Calculated properties

According to HSE06 hybrid DFT, ScTiN [Pnma, orthorhombic] has a sizes of the largest moments within atomic spheres (Ti) of 0.36 μB.

At the HSE06 hybrid DFT level, FeAl2Br8 [C2/m] shows a sizes of the largest moments within atomic spheres (Fe) of 3.65 μB.

At the HSE06 hybrid DFT level, Li5FeO4 [Pbca, orthorhombic] shows a sizes of the largest moments within atomic spheres (Fe) of 3.75 μB and a sizes of the largest moments within atomic spheres (O) of 0.20 μB.

According to HSE06 hybrid DFT, CaFe2Si4O12 [C2, monoclinic] has a sizes of the largest moments within atomic spheres (Fe) of 4.09 μB and a sizes of the largest moments within atomic spheres (O) of 0.12 μB.

At the HSE06 hybrid DFT level, C12H38CuN16O12 [P-1, triclinic] shows a sizes of the largest moments within atomic spheres (Cu) of 0.67 μB.

At the HSE06 hybrid DFT level, Sr3LuCrO6 [R-3c, rhombohedral] shows a sizes of the largest moments within atomic spheres (Cr) of 2.45 μB.

According to HSE06 hybrid DFT, Na6IrO6(O2) [P-1, triclinic] has a sizes of the largest moments within atomic spheres (Ir) of 0.83 μB and a sizes of the largest moments within atomic spheres (O) of 0.31 μB.

At the HSE06 hybrid DFT level, MgV2(PO4)2(OH)2 [P-1] shows a sizes of the largest moments within atomic spheres (V) of 1.56 μB.

According to HSE06 hybrid DFT, RbMoF6 [Immm, orthorhombic] has a sizes of the largest moments within atomic spheres (Mo) of 0.53 μB.

At the HSE06 hybrid DFT level, C12H14CuO7P2 [C2/c, monoclinic] shows a sizes of the largest moments within atomic spheres (Cu) of 0.80 μB.

At the HSE06 hybrid DFT level, MgV(CO3)2 [R-3, rhombohedral] shows a sizes of the largest moments within atomic spheres (V) of 2.32 μB.

According to HSE06 hybrid DFT, Mg2MnTeO6 [R3, rhombohedral] has a sizes of the largest moments within atomic spheres (Mn) of 4.17 μB.

At the HSE06 hybrid DFT level, MgCr2O2(PO4)2 [P1, triclinic] shows a sizes of the largest moments within atomic spheres (Cr) of 1.90 μB and a sizes of the largest moments within atomic spheres (O) of 0.47 μB.

According to HSE06 hybrid DFT, AgGa4Te7 [Pmn2_1, orthorhombic] has a sizes of the largest moments within atomic spheres (Te) of 0.17 μB.

At the HSE06 hybrid DFT level, Mn2Sn(PO4)3 [R-3c, rhombohedral] shows a sizes of the largest moments within atomic spheres (Mn) of 3.77 μB.

At the HSE06 hybrid DFT level, europium manganite [Pnma, orthorhombic] shows a sizes of the largest moments within atomic spheres (Eu) of 6.08 μB and a sizes of the largest moments within atomic spheres (Mn) of 3.38 μB.